Computed values

NiLa₃Si₃ in Imm2; DFT (r2SCAN); resistivity × MFP, worst axis: 90.8 ×10⁻¹⁶ Ω m²; current spin polarisation P: 31 %
Mo₃S₄ in P1̄; DFT (r2SCAN); resistivity × MFP, worst axis: 141 ×10⁻¹⁶ Ω m²
Ti2Fe5GaB2 in P4/mbm; DFT (r2SCAN); resistivity × MFP, worst axis: 26.1 ×10⁻¹⁶ Ω m²; current spin polarisation P: 46 %
PdCo₃Sc₂ in P6₃/mmc; DFT (r2SCAN); resistivity × MFP, worst axis: 22.3 ×10⁻¹⁶ Ω m²; current spin polarisation P: 33 %
CuRh₃Ni₃ in P6₃/m; DFT (r2SCAN); resistivity × MFP, worst axis: 15.4 ×10⁻¹⁶ Ω m²; current spin polarisation P: 60 %
Pd₃CaP in P4/nmm; DFT (r2SCAN); resistivity × MFP, worst axis: 21.3 ×10⁻¹⁶ Ω m²
Hg₅Pd₂ in P4/mbm; DFT (r2SCAN); resistivity × MFP, worst axis: 14.5 ×10⁻¹⁶ Ω m²
Y₂C₂Se in C2/c; DFT (r2SCAN); resistivity × MFP, worst axis: 120 ×10⁻¹⁶ Ω m²
PdIr₃Sc₄ in P4/mmm; DFT (r2SCAN); resistivity × MFP, worst axis: 19.8 ×10⁻¹⁶ Ω m²
Zr5Sb3S in P63/mcm; DFT (r2SCAN); resistivity × MFP, worst axis: 32.3 ×10⁻¹⁶ Ω m²
Ti5ON4 in Immm; DFT (r2SCAN); resistivity × MFP, worst axis: 6.91 ×10⁻¹⁶ Ω m²
Pt₃Pd₂W in P2/m; DFT (r2SCAN); resistivity × MFP, worst axis: 18.2 ×10⁻¹⁶ Ω m²
MnLuSi in Pnma; DFT (r2SCAN); resistivity × MFP, worst axis: 30.6 ×10⁻¹⁶ Ω m²
Al₂Ir₂NiZr₃Mg in Amm2; DFT (r2SCAN); resistivity × MFP, worst axis: 37.5 ×10⁻¹⁶ Ω m²
Pd8Sn2Sb in Immm; DFT (r2SCAN); resistivity × MFP, worst axis: 18.1 ×10⁻¹⁶ Ω m²
Ba2PdPt4Sb3 in P-4m2; DFT (r2SCAN); resistivity × MFP, worst axis: 28.9 ×10⁻¹⁶ Ω m²
Ni₂Fe in C2/m; DFT (r2SCAN); resistivity × MFP, worst axis: 10.8 ×10⁻¹⁶ Ω m²; current spin polarisation P: 83 %
AlPd₂Sr in R3̄m; DFT (r2SCAN); resistivity × MFP, worst axis: 39.7 ×10⁻¹⁶ Ω m²
PuPtIn in P-62m; DFT (r2SCAN); resistivity × MFP, worst axis: 40.3 ×10⁻¹⁶ Ω m²
InTa₇ in Cmmm; DFT (r2SCAN); resistivity × MFP, worst axis: 17.3 ×10⁻¹⁶ Ω m²
La2CoPd in Amm2; DFT (r2SCAN); resistivity × MFP, worst axis: 35.4 ×10⁻¹⁶ Ω m²
BiMg₂Se in R3̄m; DFT (r2SCAN); resistivity × MFP, worst axis: 979 ×10⁻¹⁶ Ω m²
In₃Pd₄Y in P4/mmm; DFT (r2SCAN); resistivity × MFP, worst axis: 11.1 ×10⁻¹⁶ Ω m²
Pd6Au2BP in R-3; DFT (r2SCAN); resistivity × MFP, worst axis: 23.2 ×10⁻¹⁶ Ω m²
Zr₃BaN₄ in P6₃/mmc; DFT (r2SCAN); resistivity × MFP, worst axis: 21.0 ×10⁻¹⁶ Ω m²
InGa14Bi in Amm2; DFT (r2SCAN); resistivity × MFP, worst axis: 13.4 ×10⁻¹⁶ Ω m²
AgRh₅Y₆ in Immm; DFT (r2SCAN); resistivity × MFP, worst axis: 19.1 ×10⁻¹⁶ Ω m²
Pd₄Mg₂Sr₃ in C2/m; DFT (r2SCAN); resistivity × MFP, worst axis: 27.2 ×10⁻¹⁶ Ω m²
AlInYLa in P4mm; DFT (r2SCAN); resistivity × MFP, worst axis: 26.1 ×10⁻¹⁶ Ω m²
Sn₃InIr₂Sr₂ in Cm; DFT (r2SCAN); resistivity × MFP, worst axis: 25.9 ×10⁻¹⁶ Ω m²
BiMg₃ in P6₃/mmc; DFT (r2SCAN); resistivity × MFP, worst axis: 16.1 ×10⁻¹⁶ Ω m²
MnPd7Sb2Te2 in I4/mmm; DFT (r2SCAN); resistivity × MFP, worst axis: 38.4 ×10⁻¹⁶ Ω m²; current spin polarisation P: -5 %